MnP5O15 (P21/m) by r2SCAN+U+rVV10 => magnetic polarization J 0.17 T
Mg4CoSn (Immm, orthorhombic) by r2SCAN meta-GGA => magnetic polarization J 0.10 T, P(EF) 54 %
MgPtSbO6 (P-31c, trigonal) by r2SCAN meta-GGA => magnetic polarization J 0.11 T, P(EF) -81 %
Np(IO3)4 (P42/n) by r2SCAN+rVV10 => magnetic polarization J 0.14 T